Within r2SCAN, CoNi2Ga6 (P-3m1) is found to have an elastic stiffness C11 of 180 GPa, an elastic stiffness C12 of 94.3 GPa, an elastic stiffness C13 of 90.7 GPa, an elastic stiffness C33 of 183 GPa, an elastic stiffness C44 of 41.2 GPa and an elastic stiffness C14 of -5.7 GPa.